Calculated properties

Within DFT-r2SCAN, HfZrMoPt [P4mm] is found to have an average interband ε₂ between 800 and 2500 nm of 41.

Within DFT-r2SCAN, Ge2NdPt2 [P4/nmm, #129] is found to have a PDOS(EF) of neodymium 5d orbitals per eV per atom of Nd of 0.73, a PDOS(EF) of platinum 5d orbitals per eV per atom of Pt of 0.36, a PDOS(EF) of germanium 4s orbitals per eV per atom of Ge of 0.072 and a PDOS(EF) of germanium 4p orbitals per eV per atom of Ge of 0.34.

Within DFT-HSE06, the (01-12) surface of Sr3MgPtO6 [R-3c] (ending in half a plane of SrMg over O, from the bulk band edges) is found to have a valence band maximum below the vacuum level of 3.31 eV.

EuSe4Y2 [Pnma, #62] was studied in r²SCAN+rVV10, where its electric field gradient (EFG) Vzz at europium nuclei equals -2.18 ×10²¹ V/m², its Eu quadrupolar asymmetry parameter ηQ equals 0.76, its unsigned quadrupole coupling constant (QCC) of Eu equals 47.6 MHz and its highest-frequency Eu NQR line equals 13.1 MHz.

BaMg2O7Si2 [C2/c, #15] was studied in DFT-HSE06, where its calculated E_gap equals 6.38 eV.

CaCo2N2 [I4/mcm, #140] was studied in DFT-r2SCAN, where its bare intraband plasma frequency ħω_p equals 2.47 eV, its lowest principal unscreened plasma frequency equals 0.67 eV, its lowest-energy plasmon equals 12.39 eV, its solar absorptance of an opaque sample equals 54 % and its spectral width of the indefinite-permittivity range equals 0.35 eV.

Within r²SCAN+SOC, electrons in the conduction band of BaBiO6SbSr [R3, #146] is found to have a Seebeck coefficient S at T = 900 K and doping concentration 1e+18 cm⁻³ of -666 μV/K, a Seebeck coefficient S at T = 900 K and doping concentration 1e+19 cm⁻³ of -469 μV/K, a Seebeck coefficient S at T = 900 K and doping concentration 1e+20 cm⁻³ of -277 μV/K and a Seebeck coefficient S at T = 900 K and doping concentration 1e+21 cm⁻³ of -119 μV/K.

Within DFT-r2SCAN, La12Co6Bi [Im-3] is found to have a La 5d orbital occupancy per atom of 2.3, an occupied La 5d band centre relative to EF of -1.58 eV, a La 4f orbital occupancy per atom of 0.2, an occupied La 4f band centre relative to EF of -1.27 eV, a Co 3d orbital occupancy per atom of 7.9 and an occupied Co 3d band centre relative to EF of -1.72 eV.

Within DFT-HSE06, LuCuSe2 [P3m1] is found to have a calculated lowest direct bandgap of 2.40 eV.

Within DFT-HSE06, CdF6Rb2Tl2 [C2/m, #12] is found to have a calculated lowest direct bandgap of 4.81 eV, a calculated band gap with SOC of 4.69 eV and a calculated spin-orbit-corrected direct band-gap energy of 4.69 eV.

AuLa3O6 [P2/m, #10] was studied in DFT-r2SCAN, where its stiffness coefficient c11 equals 200 GPa, its stiffness coefficient c12 equals 96.5 GPa, its stiffness coefficient c13 equals 102 GPa, its stiffness coefficient c22 equals 281 GPa, its stiffness coefficient c23 equals 60.4 GPa and its stiffness coefficient c33 equals 160 GPa.

Within DFT-r2SCAN, Gd2B4O9 [P-1] is found to have an energy above hull (E_hull) of 0.0 meV/atom, a cohesive energy of the solid of 6.96 eV per atom and a density of 5.87 g/cm3.